Simulation summary

La$_{2}$ZnCd$_{3}$ in P$\bar{6}$m2
functional: PET-OMat-S (machine-learned potential)
unit cell volume (6 atoms): 158.9 Å³

Mg$_{3}$BN$_{3}$ (magnesium boron nitride) in P4/mmm
functional: PET-OMAD-S (machine-learned potential)
unit cell volume: 74.87 Å³
number of atoms in the cell: 7

In$_{4}$GaSb$_{3}$As$_{2}$ in R3m
functional: HSE06
unit cell volume (hexagonal axes): 935.3 Å³
number of atoms in the cell: 30

CoPtCu2 in P2/m
functional: EAM (force field)
unit cell volume: 47.41 Å³
number of atoms in the cell: 4
volume per atom: 11.85 Å³

Sr$_{2}$Fe$_{3}$O$_{5}$ in Immm
functional: PBEsol
unit cell volume: 243.8 Å³
number of atoms in the cell: 20

PtCoSi4 in R-3m
functional: MACE-MPA-0 (machine-learned potential)
unit cell volume (hexagonal axes): 263.1 Å³
number of atoms in the cell: 18

HgPbTe$_{2}$ in P$\bar{4}$m2
functional: PBE
unit cell volume (4 atoms): 170.7 Å³

BaSnO3 in P63/mmc
functional: r2SCAN
unit cell volume: 440.5 Å³
number of formula units Z: 6

GeSiB$_{2}$As$_{4}$O$_{13}$ in P1
functional: HSE06
unit cell volume (21 atoms): 383.7 Å³

RuNi$_{3}$Pt$_{2}$ in Amm2
functional: PBEsol
unit cell volume (Z = 2): 151.9 Å³

RbCdCrBr6 in P312
functional: r2SCAN+U+rVV10
unit cell volume: 303.4 Å³
number of atoms in the cell: 9
volume per atom: 33.71 Å³

RuPt in Pmn2$_{1}$
functional: r2SCAN
unit cell volume: 115.9 Å³
number of atoms in the cell: 8

LaRu$_{2}$Ge$_{2}$ in I4/mmm
functional: PET-OMat-S (machine-learned potential)
unit cell volume (10 atoms): 190.8 Å³
volume per atom: 19.08 Å³

Cu$_{2}$TlTe$_{2}$ in I4/mmm
functional: LDA
unit cell volume: 224.8 Å³
number of formula units Z: 2

Ba$_{2}$Zn$_{5}$In$_{3}$ in P$\bar{4}$m2
functional: r2SCAN
unit cell volume (10 atoms): 247.5 Å³
volume per atom: 24.75 Å³

GeSe (germanium selenide) in Cmcm
functional: r2SCAN+rVV10
unit cell volume: 210.4 Å³
number of formula units Z: 4

AcCuSb2 in P4/nmm
functional: r2SCAN+rVV10
unit cell volume (8 atoms): 212.5 Å³

Ba3WO6 in C2/m
functional: HSE06
unit cell volume (20 atoms): 337.2 Å³
volume per atom: 16.86 Å³

Rb$_{2}$CdHgF$_{6}$ in Fm$\bar{3}$m
functional: SevenNet-0 (machine-learned potential)
unit cell volume: 763.6 Å³
number of atoms in the cell: 40
volume per atom: 19.09 Å³

PdPt$_{2}$Te$_{4}$ in C2/m
functional: r2SCAN
unit cell volume (Z = 2): 338.1 Å³

LiMnI$_{4}$ in P2/m
functional: rev-vdW-DF2
unit cell volume (Z = 1): 187.7 Å³
volume per atom: 31.29 Å³

Sr$_{2}$PtZn$_{3}$ in R$\bar{3}$m
functional: r2SCAN+SOC
unit cell volume (hexagonal axes): 378.4 Å³
number of formula units Z: 3

Mo in Im-3m
functional: EAM (force field)
unit cell volume (2 atoms): 31.26 Å³

CeHfN2 in R-3m
functional: r2SCAN
unit cell volume (hexagonal axes, Z = 3): 161.6 Å³